First-principles data

Formula  Space group  System  Functional  Remark  Result
Cmce Ba2PdF6(100) on Immm RbO(001)  -  -  r2SCAN+rVV10 with HSE06 band edges  -  hole barrier from Ba₂PdF₆ into RbO -1.97 eV; electron barrier from RbO into Ba₂PdF₆ -1.44 eV
KGaP₂S₇  C2, No. 5  -  r²SCAN  -  ΔEf -0.61 eV atom⁻¹
Sr2BiVO6  Cmc21  -  r²SCAN  -  highest LO frequency of the IR-active modes 875 1/cm
Mg₄PdSn₃  P4/mmm, No. 123  119Sn Mössbauer spectroscopy  r²SCAN  -  average isomer shift relative to CaSnO₃ or SnO₂ 2.44 mm/s
HfZr₃Pd  I4mm, No. 107  -  r²SCAN  -  elastic shear modulus 43 GPa; modulus of elasticity 114 GPa
La3SbO7  Cmcm  -  r²SCAN  -  electric field gradient Vzz at Sb 11.5 ×10²¹ V/m²; asymmetry parameter of the electric field gradient at Sb 0.07; magnitude of CQ(Sb) 151 MHz; highest-frequency Sb NQR line 45.2 MHz
ZrTiSn2Se2  P4mm  -  SOGGA  without LO-TO splitting  top zone-centre optical mode 271 1/cm
Ac₂Mn₂O₃Se₂  I4/mmm, No. 139  -  r²SCAN  -  largest magnetic moment from the spin density integrated over an atomic sphere 3.98 μ_B; energy difference E_non-AM − EAM between the most stable non-altermagnetic and altermagnetic orders -0.2 meV per magnetic atom
LiPdGa₂  Fm-3m, No. 225  -  r²SCAN  -  perceptual lightness L* 78; redness (a*) -1; CIE b* -6; chroma C* 6
CoIr  I4₁/amd, No. 141  -  r²SCAN  metallic, and in good metals electrons carry most of the heat  B/G ratio 2.07; longitudinal wave velocity 5.14 km/s; transverse wave speed cT 2.79 km/s; Debye velocity 3.11 km/s; Debye temperature 398 K; glass limit of κ_lat 1.1 W m-1 K-1
La₅Pd₅Cu₂  C2/m, No. 12  -  r²SCAN  -  V/N 23.5 Å3/atom
Cu₄PbP₁₀  R3m, No. 160  -  r²SCAN  -  stiffness matrix element C11 150 GPa; stiffness matrix element C12 38.9 GPa; stiffness matrix element C13 35.9 GPa; stiffness matrix element C33 188 GPa; stiffness matrix element C44 53.5 GPa; stiffness matrix element C14 18.7 GPa
orthorhombic BaBr₂  Pnma, No. 62  -  r2SCAN+rVV10 and r2SCAN  -  conduction-band Fröhlich electron–phonon coupling constant 4.09; binding energy of the electron polaron 75 meV; polaron effective mass m*p (electron) 1.7 m_e; mean LO phonon frequency ωLO 17 meV
VW₃CN₃  P3m1, No. 156  -  HSE  -  mean density of states in a window of roughly ±0.2 eV centred on EF 0.374 states/eV per atom
BaSn4(PO4)6  R-3  -  r²SCAN  -  density of states effective mass for electrons 0.55 m_e; conduction-band effective DOS at 300 K 1e+19 cm^-3; energy separation between the two lowest conduction bands 0.67 eV; hole effective mass 21 m_e; mh* (DOS) 21 m_e; valence-band effective DOS at 300 K 2.4e+21 cm^-3
RbCuIrBr₆  C2, No. 5  -  r2SCAN+rVV10  -  number of 4p electrons per rubidium atom in filled states 6.0; occupied Rb 4p band centre relative to the VBM -10.45 eV; number of 3d electrons per copper atom in filled states 9.5; occupied Cu 3d band centre relative to the VBM -2.32 eV; number of 5d electrons per iridium atom in filled states 7.6; occupied Ir 5d band centre relative to the VBM -2.33 eV
C₄H₁₄Cl₂N₂Pd  P2₁/c, No. 14  -  HSE  -  calculated smallest direct band-gap energy Eg,dir 4.18 eV; bandgap calculated with spin–orbit coupling (SOC) 4.08 eV
ScHfRu₂  Fm-3m, No. 225  -  r2SCAN, with independent particles  -  k_film(193 nm) 3.08; n_film(193 nm) 1.54; film thickness required to reach an optical density of 3 at 193 nm 35 nm
CaIn₂Se₄  P-42m, No. 111  -  HSE  -  calculated Eg (direct) 2.162 eV; G_Hill 8.03 GPa; modulus of elasticity (Hill average) 21.96 GPa; elastic constant C11 37.24 GPa; elastic constant C12 32.23 GPa; elastic constant C13 18.24 GPa
K2MgSiTe4  I-42m  -  r2SCAN+rVV10  -  CBM effective mass 0.40 m_e
LaCoGa  C2/m  (100) surface  r²SCAN  -  electron work function 3.06 eV
CaNb₂O₄  Pbcm, No. 57  -  r2SCANh  -  high-frequency dielectric constant ε∞ 7.68; frequency of the lowest Γ-point optical mode 49 1/cm; highest zone-centre phonon wavenumber with the longitudinal-optical (LO) correction 732 1/cm
AgC₃O₄N  Pbca, No. 61  -  r²SCAN  -  number of 4d electrons per silver atom in filled states 9.9; occupied Ag 4d band centre relative to the VBM -1.62 eV; number of 2p electrons per carbon atom in filled states 2.2; occupied C 2p band centre relative to the VBM -6.13 eV; number of 2p electrons per oxygen atom in filled states 4.5; occupied O 2p band centre relative to the VBM -4.41 eV
(O2)PtF6  R-3  -  r2SCAN+rVV10  -  modulus of the Pt atomic spin moment with SO coupling 0.35 μ_B; modulus of the O atomic spin moment with SO coupling 0.40 μ_B; net μ_spin (SOC) 0.43 μB per formula unit